Calculated properties

According to r2SCAN+rVV10, Pnma Sr2Si(001) on Fm-3m PbS(100) has a work of separation (WoS) of 1.01 J/m², a shortest film–substrate distance of 2.83 Å and an interfacial dipole shift of -0.949 eV.
At the r2SCAN level, antifluorite Li2S (space group Fm-3m, No. 225) shows an occupation n_3p per S atom of 5.4 and a mean energy of the filled sulfur 3p states measured from the valence band edge of -1.30 eV.
At the r2SCAN+rVV10 level, monoclinic C13H14N2O3 (space group P21, No. 4) shows an occupation n_2p per N atom of 3.1 and a mean energy of the filled nitrogen 2p states measured from the valence band edge of -4.34 eV.
At the r2SCAN level, tetragonal La2ScSn (space group P4/mmm, No. 123) shows a mean La Bader volume of 28.3 Å³, a mean Sc Bader volume of 18.7 Å³ and a mean Sn Bader volume of 41.5 Å³.